{"compound": "Cs5SbSe4Cl2", "space_group": "Amm2", "method": "r2SCAN+rVV10", "magnitude of the Cl quadrupole coupling constant [MHz]": 2.16, "max. NQR freq. (Cl) [MHz]": 1.13}
{"compound": "ZnNiMg2", "space_group": "Imm2", "method": "r²SCAN", "avg. Bader vol. (Mg) [Å³]": 6.3, "avg. Bader vol. (Ni) [Å³]": 25.9, "avg. Bader vol. (Zn) [Å³]": 23.9}